{"compound": "K2NiF6", "space_group": "Fm-3m", "method": "DFT (PBEsol)", "cell volume V [Å³]": 522.9, "number of formula units Z": 4, "volume per atom [Å³]": 14.53}